{"formula": "K2LiInP2", "sg": "Ibam", "xc": "r²SCAN+rVV10", "unit cell volume (24 atoms) [Å³]": 594.2}
{"formula": "Bi12TeO20", "sg": "I23", "xc": "PBEsol", "unit cell volume (Z = 2) [Å³]": 1074, "volume per atom [Å³]": 16.28}
{"formula": "trigonal CGeSi₂", "sg": "No. 156", "xc": "PET-MAD-S 1.6 (machine-learned potential)", "unit cell volume [Å³]": 60.49, "number of atoms in the cell": 4}
{"formula": "tetragonal CaIrPtSi₂ (calcium iridium platinum silicide)", "sg": "No. 119", "xc": "MACE-MPA-0 (machine-learned potential)", "unit cell volume (Z = 2) [Å³]": 170.9, "volume per atom [Å³]": 17.09}
{"formula": "rock-salt FNa", "xc": "PBEsol", "unit cell volume (8 atoms) [Å³]": 100.3}
{"formula": "monoclinic Ni-Au-Ag-Sn compound Ni₂AuAgSn₄", "sg": "No. 12", "xc": "PET-OMat-S (machine-learned potential)", "unit cell volume [Å³]": 324.2, "number of atoms in the cell": 16, "volume per atom [Å³]": 20.26}
{"formula": "rhombohedral BiMnO₃ (bismuth manganese oxide)", "sg": "No. 146", "xc": "PBEsol", "remark": "not the ground state", "unit cell volume (hexagonal axes) [Å³]": 356.8, "number of atoms in the cell": 30, "volume per atom [Å³]": 11.89}
{"formula": "Ta3Mo5", "sg": "Cmmm", "xc": "LDA", "unit cell volume [Å³]": 252.8, "number of atoms in the cell": 16}
{"formula": "Ca47VSn16O16", "sg": "I4/mmm", "xc": "r2SCAN", "unit cell volume (Z = 2) [Å³]": 3549, "volume per atom [Å³]": 22.18}
{"formula": "monoclinic Ge₇N₃₂RuSr₃₂", "sg": "No. 5", "xc": "r²SCANh", "unit cell volume [Å³]": 2606, "number of formula units Z": 2}
{"formula": "Ba2Bi2O5", "sg": "P21/c", "xc": "PBEsol", "unit cell volume [Å³]": 330.6, "number of formula units Z": 2}
{"formula": "orthorhombic Pt-Pb compound Pt₅Pb₃", "sg": "No. 65", "xc": "HSE06", "unit cell volume (Z = 2) [Å³]": 299.2, "volume per atom [Å³]": 18.70}
{"formula": "trigonal ISbTe", "sg": "No. 156", "xc": "vdW-DF3-opt1", "unit cell volume (Z = 1) [Å³]": 106.2, "volume per atom [Å³]": 35.41}
{"formula": "monoclinic MgBeHg₄S₆ (magnesium beryllium mercury sulfide)", "sg": "No. 8", "xc": "optPBE-vdW", "unit cell volume (Z = 2) [Å³]": 573.9, "volume per atom [Å³]": 23.91}
{"formula": "Ga4CN2O", "sg": "I-42m", "xc": "HSE06", "unit cell volume (16 atoms) [Å³]": 188.2}
{"formula": "orthorhombic Mg-La-Pt-Ag compound Mg₄La₂PtAg", "sg": "No. 38", "xc": "r²SCAN+SOC", "unit cell volume [Å³]": 389.1, "number of formula units Z": 2}
{"formula": "hexagonal Ba-Hg-In compound BaHgIn", "sg": "No. 194", "xc": "PBEsol", "unit cell volume [Å³]": 185.6, "number of atoms in the cell": 6}
{"formula": "orthorhombic Sn-Ga compound SnGa", "sg": "No. 39", "xc": "PET-OMAD-S (machine-learned potential)", "unit cell volume (Z = 8) [Å³]": 401.7}
{"formula": "CaAs2O6", "sg": "P-31m", "xc": "HSE06", "unit cell volume [Å³]": 103.2, "number of formula units Z": 1}
{"formula": "Ti4C3Pb", "sg": "R-3m", "xc": "PBEsol", "unit cell volume (hexagonal axes) [Å³]": 300.7, "number of formula units Z": 3}
{"formula": "orthorhombic CsCuZrS₃ (cesium copper zirconium sulfide)", "sg": "No. 63", "xc": "r2SCAN", "unit cell volume (24 atoms) [Å³]": 579.1, "volume per atom [Å³]": 24.13}
{"formula": "tetragonal La₂CoPd₃As₄ (lanthanum cobalt palladium arsenide)", "sg": "No. 115", "xc": "r2SCAN", "unit cell volume [Å³]": 192.7, "number of formula units Z": 1}
{"formula": "monoclinic ZrO2", "sg": "P21/c", "xc": "rigid-ion Morse (force field)", "unit cell volume (Z = 4) [Å³]": 141.6}
{"formula": "orthorhombic Ta-Mo compound TaMo", "sg": "No. 65", "xc": "PBEsol", "unit cell volume [Å³]": 65.46, "number of formula units Z": 2}
{"formula": "HfMoN2F2", "sg": "P-4m2", "xc": "PBEsol", "unit cell volume [Å³]": 64.65, "number of atoms in the cell": 6, "volume per atom [Å³]": 10.77}
{"formula": "monoclinic AsMg₂P₃Sn₂", "sg": "No. 5", "xc": "r2SCAN", "unit cell volume [Å³]": 410.3, "number of formula units Z": 2}
{"formula": "rhombohedral BaMoCl₆ (barium molybdenum chloride)", "sg": "No. 148", "xc": "r2SCAN", "unit cell volume (hexagonal axes) [Å³]": 694.7, "number of atoms in the cell": 24, "volume per atom [Å³]": 28.94}
{"formula": "monoclinic AlGa₂InO₈Zn₂", "sg": "No. 12", "xc": "PBE", "unit cell volume [Å³]": 315.0, "number of formula units Z": 2}
{"formula": "La2GaNiB2N2", "sg": "P-4m2", "xc": "SevenNet-0 (machine-learned potential)", "unit cell volume [Å³]": 107.0, "number of formula units Z": 1}
{"formula": "ScCuFe2S4", "sg": "P4/mmm", "xc": "SevenNet-0 (machine-learned potential)", "unit cell volume (Z = 1) [Å³]": 127.6}
{"formula": "orthorhombic Cs-Au compound CsAu", "sg": "No. 62", "xc": "r2SCAN", "unit cell volume (8 atoms) [Å³]": 320.0}
{"formula": "ZnFeO2", "sg": "P4/mmm", "xc": "PBEsol", "unit cell volume (Z = 1) [Å³]": 38.99}